We ran PET-OMAD-S (machine-learned potential) on tetragonal CsKNa2Cd4P4 [I4mm, #107] and found that its conventional cell volume (24 atoms) is 613.1 Å³.
When Na3Cu3As2S6 [I-43m] is calculated with HSE06 hybrid DFT, the cell volume V is 1613 Å³, the number of atoms in the cell is 56 and the volume per atom is 28.81 Å³.
When tetragonal MnCoNi6 [P4/mmm, #123] is calculated with DFT (PBE), the unit cell volume is 89.40 Å³ and the number of formula units Z is 1.
When tetragonal GeSi5 [I-4m2, #119] is calculated with DFT (PBEsol), the volume of the conventional unit cell is 245.0 Å³ and the number of formula units Z is 2.
When PtNbSe4 [P2/m] is calculated with r2SCAN+D3(BJ), the volume of the conventional unit cell (6 atoms) is 134.9 Å³.
We ran BEEF-vdW on RbCs5As2 [P3m1] and found that its cell volume (8 atoms) is 422.9 Å³.
When YLuTa2O8 [C2] is calculated with r2SCAN meta-GGA, the unit cell volume (Z = 2) is 290.5 Å³.
We ran r2SCAN meta-GGA on monoclinic KSbO2 [C2/c, #15] and found that its volume of the unit cell (16 atoms) is 301.5 Å³.
When Li2BaCaAs2 [P-3m1] is calculated with HSE06 hybrid DFT, the cell volume V is 141.4 Å³ and the number of formula units Z is 1.
We ran r2SCAN meta-GGA on rhombohedral Sc24In7AlS48 [R3, #146] and found that its conventional cell volume (hexagonal axes) is 5114 Å³ and its number of formula units Z is 3.
When rhombohedral CuGeAsTe [R3m, #160] is calculated with r2SCAN+rVV10, the cell volume (hexagonal axes) is 290.5 Å³ and the number of formula units Z is 3.
We ran r2SCAN+D3(BJ)-ATM on Ga4N3P [Cm] and found that its cell volume V is 212.4 Å³ and its number of formula units Z is 2.
We ran DFT (PBEsol) on rhombohedral HfMn3CuZn [R3m, #160] and found that its unit-cell volume (hexagonal axes) is 229.3 Å³ and its number of atoms in the cell is 18.
When orthorhombic Ra2UO4 [Pbam, #55] is calculated with r2SCAN+U, the unit cell volume is 277.6 Å³ and the number of formula units Z is 2.
We ran PET-OMat-S (machine-learned potential) on Ta2WNbMo2C3N3 [Cm] and found that its unit cell volume is 253.7 Å³ and its number of atoms in the cell is 24.
We ran r2SCAN+rVV10 on RuSnSi2As5 [P-1] and found that its volume of the conventional unit cell (Z = 2) is 398.5 Å³ and its volume per atom is 22.14 Å³.
We ran r2SCAN meta-GGA on monoclinic Y4AlSi4 [C2/m, #12] and found that its conventional cell volume is 377.6 Å³, its number of atoms in the cell is 18 and its volume per atom is 20.98 Å³.
When Ba3LaZnWReO12 [R3m] is calculated with r2SCAN meta-GGA, the volume of the conventional unit cell (hexagonal axes, Z = 3) is 771.2 Å³ and the volume per atom is 13.53 Å³.
When BaFeAsH [P4/nmm] is calculated with r2SCAN meta-GGA, the volume of the unit cell (8 atoms) is 164.9 Å³.
When beta-lithium phosphate is calculated with PET-OMAD-S (machine-learned potential), the unit-cell volume is 154.5 Å³, the number of atoms in the cell is 16 and the volume per atom is 9.659 Å³.
When trigonal MgCdBe2Te4 [P3m1, #156] is calculated with WC, the conventional cell volume is 220.2 Å³ and the number of formula units Z is 1.
We ran r2SCAN meta-GGA on Zr3Ti2Si3 [Cmcm] and found that its unit-cell volume is 573.7 Å³, its number of atoms in the cell is 32 and its volume per atom is 17.93 Å³.
We ran DFT (PBEsol) on cubic RbW2O6 [Fd-3m, #227] and found that its unit cell volume is 1094 Å³ and its number of atoms in the cell is 72.
When BiFeO4 [I41md] is calculated with HSE06 hybrid DFT, the unit cell volume is 287.5 Å³ and the number of atoms in the cell is 24.
We ran MACE-MPA-0 (machine-learned potential) on V2MoAl [Immm] and found that its volume of the unit cell is 113.8 Å³ and its number of atoms in the cell is 8.
We ran DFT (PBEsol) on hexagonal MgAl5 [P-6m2, #187] and found that its cell volume is 102.9 Å³ and its number of formula units Z is 1.
We ran AM05 on B2 cesium iodide and found that its cell volume is 98.75 Å³ and its number of formula units Z is 1.
When tetragonal CaInTe2 [I41/amd, #141] is calculated with r2SCAN+rVV10, the unit cell volume is 501.0 Å³ and the number of atoms in the cell is 16.
We ran r2SCAN meta-GGA on trigonal Ta4Ti2C3 [P3m1, #156] and found that its unit cell volume is 122.0 Å³ and its number of formula units Z is 1.
We ran WC on rhombohedral strontium stannate [R-3, #148] and found that its volume of the conventional unit cell (hexagonal axes, 30 atoms) is 448.7 Å³ and its volume per atom is 14.96 Å³.
When rhombohedral Cd2SSe [R-3m, #166] is calculated with DFT (PBEsol), the unit cell volume (hexagonal axes) is 251.4 Å³, the number of formula units Z is 3 and the volume per atom is 20.95 Å³.
When trigonal LaInWO6 [P312, #149] is calculated with PET-OMat-S (machine-learned potential), the cell volume V is 132.9 Å³, the number of formula units Z is 1 and the volume per atom is 14.76 Å³.